DFT results

Calculations on TmAgTe2 (P-3m1) with r2SCAN+rVV10 yield an in-plane (ab) hole effective mass of 0.23 mₑ and a c-axis hole effective mass of 0.63 mₑ.